Calculated properties

Calculations on PbSiGe2 (Amm2) with DFT (r2SCAN) yield a unit-cell volume of 417.4 Å³ and a number of atoms in the cell of 16.

With DFT (PBEsol), we obtain for strontium hafnate (SrHfO3) (P4/mbm) a cell volume (Z = 2) of 135.4 Å³.

With r2SCAN+rVV10, we obtain for GaHf2NZr (Cmcm) a conventional cell volume (Z = 4) of 329.0 Å³.

Calculations on SnBiSbTe4 (R3m) with optB88-vdW yield a volume of the unit cell (hexagonal axes) of 743.9 Å³, a number of formula units Z of 3 and a volume per atom of 35.42 Å³.

Calculations on F6GaLa (R-3) with DFT (PBEsol) (remark: doubtful) yield a conventional cell volume (hexagonal axes, Z = 3) of 431.4 Å³.

Calculations on F2HgTl2 (I4/mmm) with DFT (PBEsol) yield a cell volume V (Z = 2) of 237.8 Å³.

With DFT (r2SCAN), we obtain for K2PbSeTe (P21/m) a cell volume (Z = 2) of 413.5 Å³.

With vdW-DF2, we obtain for yellow-phase cesium tin iodide (Pnma) a unit cell volume of 974.8 Å³ and a number of formula units Z of 4.

With PET-OMat-S (machine-learned potential), we obtain for Ba2PdCu3Ga4 (P-4m2) (remark: doubtful: it relaxed to a cell whose proportions differ from the given one's by over 8%) a conventional cell volume of 213.2 Å³ and a number of atoms in the cell of 10.

With DFT (r2SCAN), we obtain for KTlSe (P213) a unit-cell volume (Z = 4) of 433.1 Å³ and a volume per atom of 36.09 Å³.

With DFT (r2SCAN), we obtain for In2Mg2O9Sn2 (P-3c1) a unit cell volume of 355.8 Å³, a number of atoms in the cell of 30 and a volume per atom of 11.86 Å³.

With rev-vdW-DF2, we obtain for TeBr3 (Cm) a cell volume V (Z = 4) of 537.8 Å³ and a volume per atom of 33.61 Å³.